{"compound": "Cu2BeGeSeS3", "space_group": "No. 8", "method": "SOGGA", "formation energy referenced to the I-42m phases of BeCu2GeS4 and BeCu2GeSe4 [meV per atom]": 4.088}